Simulation summary

## Y2CuGeBi (P6_3/mmc)
hybrid DFT (HSE06) results
density of states within about 0.4 eV of the Fermi energy: 0.180 states/eV per atom

## Rh4Zn2InSn (P4/mmm)
DFT (r2SCAN) results
resistivity × MFP, worst axis: 21.6 ×10⁻¹⁶ Ω m²

## MgZn7O8 (P3m1), (10-10) surface, ending in Zn2O2 over Zn2O2 and Zn2O2, from the bulk band edges
hybrid DFT (HSE06) results
conduction band minimum below the vacuum level: 4.31 eV

## Hf2Pd2In (P4/mbm)
DFT (r2SCAN) results
volume per atom: 18.9 Å³/atom

## AgPb2MnCl8 (P2/m)
r2SCAN+U+rVV10 results
occupied Mn 3d band centre relative to EF: -3.23 eV
3p orbital population per Cl atom (occupied states): 5.5
occupied Cl 3p band centre relative to EF: -2.40 eV

## LiCuHfSeS2 (Cmcm)
DFT (r2SCAN) results
volume per atom: 19.0 Å³/atom

## In2Te3 (C2/m)
r2SCAN+rVV10 shifted to the HSE06 gap results
refractive index n along [100] at λ = 589 nm: 3.49
refractive index along the b axis at 589 nm: 3.81
refractive index along c* at a wavelength of 589 nm: 4.35

## Sc5Sn2As (I4/mcm)
DFT (r2SCAN) results
number of interstitial electrons per formula unit: 0.33

## Bi2ZrO5 (Pnma)
r2SCAN shifted to the HSE06 gap with spin–orbit coupling results
refractive index n along [100] at λ = 589 nm: 2.86
refractive index along the b axis at 589 nm: 2.88
index of refraction along c at a wavelength of 589 nm: 2.64

## hexagonal CsVCl3
hybrid DFT (HSE06) results
calculated electronic band gap: 3.14 eV

## Y2ScSb2 (P4/mbm)
r2SCAN+rVV10 results
ħω_p: 1.77 eV
square root of the mean-square Fermi velocity: 2.38 ×10⁵ m/s
interconnect figure of merit ρλ: 41.1 ×10⁻¹⁶ Ω m²
minimum unscreened plasma frequency: 1.75 eV
largest principal value of ωp: 1.81 eV
product of resistivity and electron mean free path along the most favourable axis: 34.3 ×10⁻¹⁶ Ω m²

## K2TlCu2Cl6 (P-1)
hybrid DFT (HSE06) results
calculated band gap in one spin channel: 4.75 eV

## La6CoPd3 (P21/c)
DFT (r2SCAN) results
volume per atom: 29.4 Å³/atom

## Ba3Al(BO3)3 (R-3), O vacancy defect, 18f site at (0.04, 0.14, 0.38), most favorable growth conditions for the defect
r2SCAN with HSE06 band edges results
defect formation energy with EF halfway between the VBM and CBM: 0.96 eV

## TiTaMnCo (F-43m)
DFT (r2SCAN) results
m(Ti): -0.11 μ_B
m(Ta): -0.07 μ_B
m(Mn): 0.16 μ_B
m(Co): 1.33 μ_B

## Ca2Pd4ZnGe3 (P-4m2)
DFT (r2SCAN) results
ħω_p: 5.05 eV
square root of the mean-square Fermi velocity: 6.24 ×10⁵ m/s
interconnect figure of merit ρλ: 12.5 ×10⁻¹⁶ Ω m²
minimum unscreened plasma frequency: 4.29 eV
largest principal value of ωp: 5.39 eV
product of resistivity and electron mean free path along the most favourable axis: 10.5 ×10⁻¹⁶ Ω m²

## Hg3ZnS2Se2 (Pmm2), P-on-S substitution (next to 4 Hg), 1 in every 8 substituted
WC results
remark: doubtful: it includes the strain energy of another functional's geometry
substitution energy: 1.38 eV

## GdCuZn2Cr8S16(10-14) surface (R3m)
DFT (r2SCAN) results
remark: may be polar
surface energy per unit area: 0.67 J/m^2

## ZnFe2AsO4 (C2/c)
r2SCAN+U results
distance between the nearest zinc and oxygen atoms: 1.87 Å
distance between the nearest iron and oxygen atoms: 2.01 Å
distance between the nearest arsenic and oxygen atoms: 2.12 Å

## monolayer WTeS stacked on monolayer PtTe2
r2SCAN+rVV10 with HSE06 band edges results
conduction band discontinuity ΔEc (positive if higher in the top layer): -0.351 eV

## TiNiB3 (Cmcm)
DFT (r2SCAN) results
Ti-site Vzz: -1.77 ×10²¹ V/m²
EFG asymmetry parameter η at the Ti site: 0.37
magnitude of CQ(Ti): 10.6 MHz
highest NQR transition frequency for Ti: 2.23 MHz
Ni-site Vzz: 2.57 ×10²¹ V/m²
EFG asymmetry parameter η at the Ni site: 0.44

## CdMnPuO6 (P-31c)
r2SCAN+U results
net magnetic moment μ: 0.56 μB/atom

## SrThI6 (C2/c)
r2SCAN+rVV10 results
6d orbital population per Th atom (occupied states): 2.3
5f orbital population per Th atom (occupied states): 0.6
DOS-weighted average of E − E_VBM over occupied Th 5f states: -0.74 eV
5p orbital population per I atom (occupied states): 5.4
DOS-weighted average of E − E_VBM over occupied I 5p states: -1.14 eV

## La9Sc7O24 (P-1)
DFT (r2SCAN) results
optical permittivity ε_opt: 4.60
wavenumber of the lowest optical phonon at the Γ point: 46 cm^-1
highest Γ-point phonon frequency including LO–TO splitting: 664 cm^-1
average frequency of the IR-active modes: 104 cm^-1

## Ga4Te2SeS (R3m)
DFT (LDA) results
directionally averaged hole effective mass (harmonic mean): 0.149 m₀

## Nb3V8Sb (P3m1)
DFT (r2SCAN) results
ħω_p: 2.39 eV
square root of the mean-square Fermi velocity: 1.77 ×10⁵ m/s
interconnect figure of merit ρλ: 16.9 ×10⁻¹⁶ Ω m²
minimum unscreened plasma frequency: 1.40 eV
largest principal value of ωp: 2.76 eV
product of resistivity and electron mean free path along the most favourable axis: 13.2 ×10⁻¹⁶ Ω m²

## trigonal La2O3(0001) deposited on cubic TiN(100)
r2SCAN+rVV10 results
remark: an idealized interface; this method failed its lab check
static (relaxed-ion) inverse interfacial capacitance: -0.1 m²/F
static EOT adder with relaxed ions: 0.0 Å

## Li5NBr2(001) surface (Immm), terminated by Br over 2 Li, from the bulk band edges
DFT (r2SCAN) results
conduction band minimum below the vacuum level: 2.07 eV

## NaScS2 (R-3m)
DFT (r2SCAN) results
modulus of rigidity: 39 GPa
modulus of elasticity in tension: 95 GPa

## YGaI2Cl2 (P-1), -2% equibiaxial strain in (001)
r2SCAN+rVV10 results
volume per atom: 34.1 Å³/atom

## La2O2S (P-3m1), temperature: 300, grain: 20
Boltzmann equation in PET-MAD, on a structure that the potential relaxed and DFT didn't results
relative weight of the Wigner coherence term in κ_lat at 300 K (BTE with an ML interatomic potential): 1.00 %
4-phonon scattering normalised by total scattering for heat-transporting modes at 300 K (phonon Boltzmann equation, MLFF): 4.0 %
phonon mean free path at 50% cumulative lattice thermal conductivity at 300 K (BTE, machine-learning potential): 68.2 nm
lattice contribution to the a-axis thermal conductivity at 300 K (MLFF + BTE): 9.87 W/(m K)
b-axis lattice thermal conductivity at 300 K (machine-learned interatomic potential, phonon BTE): 9.87 W/(m K)
c-axis lattice thermal conductivity at 300 K from the Boltzmann transport equation with a machine-learned potential: 8.11 W/(m K)
expt.: thermal conductivity 0.05 W/(cm K) (hexagonal, single crystal)

## GaCrV2O6 (R3)
r2SCAN+U results
net magnetic moment μ: 0.10 μB/atom